SevenNet-l3i5 (machine-learned potential) run on ScInO3 (R32) finished: cell volume (hexagonal axes, 30 atoms) = 378.8 Å³
r2SCAN run on ScPt2Cu (P4/mmm) finished: cell volume = 60.49 Å³, number of atoms in the cell = 4
rVV10 run on 2H-WSe2 finished: cell volume = 128.0 Å³, number of formula units Z = 2
r2SCAN+D3(BJ)-ATM run on C2N2O6Se2 (C2/c) finished: cell volume (Z = 4) = 670.7 Å³
PBEsol run on Mn2PtGa (Pmmm) finished: cell volume = 54.17 Å³, number of atoms in the cell = 4
r2SCAN+U run on Ba3CrO5 (I4/mcm) finished: cell volume (36 atoms) = 622.1 Å³
r2SCAN run on Ti3Pt3Al2 (R-3m) finished: cell volume (hexagonal axes, Z = 3) = 374.9 Å³
r2SCAN+rVV10 run on ScMoCrGa (P4_2/mmc) finished: cell volume = 133.4 Å³, number of atoms in the cell = 8
MACE-MPA-0 (machine-learned potential) run on Zr4CN3 (Pm-3m) finished: cell volume (Z = 1) = 99.03 Å³
LDA run on CaMgTl2Cl6 (R-3) finished: cell volume (hexagonal axes) = 748.9 Å³, number of formula units Z = 3
r2SCAN run on Hg-1223 (HgBa2Ca2Cu3O8) finished: cell volume (16 atoms) = 238.7 Å³
PW91 run on cubic perovskite CaSnO3 (Pm-3m) finished: cell volume (5 atoms) = 66.42 Å³